Computed values

formula, symmetry, case, theory, theoretical lowest direct band-gap energy E_dir [eV]
Cu₂ScYO₂S₂, No. 99, -, HSEsol, 2.550
SnC (tin carbide), No. 136, +0.5% uniaxial strain along [001], r2SCANh, 1.768